[r2SCAN] Ga5P3Te2S [Pmm2]: second-order elastic constant C11 = 124 GPa, second-order elastic constant C12 = 16.0 GPa, second-order elastic constant C13 = 37.6 GPa, second-order elastic constant C22 = 143 GPa, second-order elastic constant C23 = 39.3 GPa, second-order elastic constant C33 = 89.3 GPa
[optPBE-vdW] PtZn8 [I4/mmm, No. 139]: atomic volume = 15.0 A^3/atom
[r2SCAN+rVV10] Ca3N [P6_3/mcm, No. 193]: second-order elastic constant C11 = 48.2 GPa, second-order elastic constant C12 = 14.1 GPa, second-order elastic constant C13 = 4.9 GPa, second-order elastic constant C33 = 116 GPa, second-order elastic constant C44 = 5.7 GPa
[r2SCAN shifted to the HSE06 gap] NpS2 [Fm-3m]: n_∞ = 2.80, high-frequency dielectric constant = 7.87, refractive index at 589 nm = 3.12, direct absorption edge (α = 1 μm⁻¹) = 2.48 eV, calculated absorption threshold measured from the band-gap energy = 0.59 eV, direct absorption edge (α = 10 μm⁻¹) = 2.71 eV
[r2SCAN+U+rVV10] KSrFeCl5 [C2/c, No. 15]: formation energy relative to the convex hull = 95 meV atom⁻¹, density = 2.44 g/cm³
[r2SCAN] LuBiTeO6 [P2_12_12_1, No. 19]: net magnetic moment μ = 0.00 Bohr magnetons per atom
[HSE06] In3SbS6 [P2_1/m, No. 11] (remark: doubtful: it includes the strain energy of another functional's geometry): heat of formation = -0.55 eV per atom
[r2SCAN+rVV10 shifted to the HSE06 gap] CsI2 [I4/mmm, No. 139]: ordinary refractive index at 589 nm = 1.80, refractive index along the c axis at 589 nm = 6.42
[r2SCAN+rVV10] Sr2P2Se6 [P2_1/c, No. 14]: formation energy relative to the convex hull = 0.0 meV atom⁻¹, cohesive energy per atom = 3.86 eV per atom, density = 4.43 g/cm³
[r2SCAN] Sr4SnTe5 [I4/mmm, No. 139]: density = 5.002 g/cm³, mean nearest-neighbor separation = 3.295 angstrom, lattice parameter a = 4.697 angstrom, c lattice constant = 33.32 angstrom, mean distance d_avg of the 6 nearest atoms from the Sr site = 3.331 angstrom
[r2SCAN+U] CuTaO3 [R-3c]: atomic volume = 11.1 A^3/atom
[r2SCAN] LiTlPdO4 [Imma, No. 74]: mean net atomic charge of Li from Bader analysis = 0.92 e, mean net atomic charge of Tl from Bader analysis = 1.57 e, mean net atomic charge of Pd from Bader analysis = 1.49 e, mean net atomic charge of O from Bader analysis = -0.99 e
[r2SCAN+rVV10 with HSE06 band edges] Mg2TeSe [P3m1, No. 156], Mn-on-Mg substitution, Wyckoff position 1b at (1/3, 2/3, 0.46): free-to-bound emission linewidth at 300 K (electron capture in charge state +1) = 0.27 eV
[r2SCAN with HSE06 band edges] PoO2 [Fm-3m, No. 225], H interstitial, at the chemical potential limit most favorable to the defect: charge-state +1 formation energy (E_F at the VB maximum) = -1.03 eV, charge-state -1 formation energy (E_F at the VB maximum) = 3.65 eV
[r2SCAN+rVV10] β-BBO (BaB2O4), (0001) face: surface energy = 0.46 J m-2
[r2SCAN] VMn2Co [Fm-3m, No. 225] (remark: metallic, and in good metals electrons carry most of the heat): Pugh ratio (K/G) = 1.91, longitudinal sound velocity = 5.80 km s⁻¹, shear wave velocity = 3.22 km s⁻¹, average speed of sound = 3.58 km s⁻¹, Debye temperature = 460 K, amorphous limit of the lattice thermal conductivity = 1.3 W/(m K)
[r2SCAN with HSE06 band edges] SrC2O2N2 [R3c], O vacancy, site 18b at 0.17 0.42 0.54, in equilibrium with the phases into which the crystal would decompose (remark: further charges may be stable): energy of defect formation with the Fermi level at the gap centre = 1.98 eV
[r2SCAN+U] FeHfSbO6 [P4_2nm, No. 102], absolute temperature 300 K: lattice thermal conductivity along the a axis within a single 100 nm grain = 7.1 W/(m K), κ_L along b in a single 100 nm grain = 7.1 W/(m K), intragranular κ_lat along the c axis (grain size 100 nm) = 5.8 W/(m K)
[r2SCAN+rVV10] Ba(110) on AlN(11−20) (wurtzite structure): interface spacing = 2.36 angstrom
[r2SCAN] Ba2AgSn6 [P-3m1, No. 164]: atomic volume = 29.7 A^3/atom
[r2SCAN] Sc5Sn2Si2 [Cmce, No. 64]: bare Drude plasma energy = 2.36 eV, smallest principal value of unscreened ħω_p = 1.63 eV, lowest plasmon energy ħω_pl = 15.06 eV, fraction of incident sunlight absorbed by an opaque specimen = 49 %, luminous transmittance T_lum for a 10 nm thin film = 31 %, hyperbolic spectral bandwidth Δ(ħω) = 0.00 eV
[r2SCAN] MgZr2O5 [Cmcm, No. 63] (remark: without LO-TO splitting): top zone-centre optical mode = 728 cm^-1
[r2SCAN] Y6Ru5Cu [Cmmm, No. 65]: bare Drude plasma energy = 4.54 eV, smallest principal value of unscreened ħω_p = 4.33 eV, lowest plasmon energy ħω_pl = 11.44 eV, −ε_1/ε_2 at 633 nm = 0.22, fraction of incident sunlight absorbed by an opaque specimen = 41 %, luminous transmittance T_lum for a 10 nm thin film = 35 %
[r2SCAN] Pt5AgP2 [Immm, No. 71]: EFG V_zz (Ag) = 3.83 ×10²¹ V/m², asymmetry parameter of the electric field gradient at Ag = 0.20, EFG V_zz (P) = 6.02 ×10²¹ V/m², asymmetry parameter of the electric field gradient at P = 0.30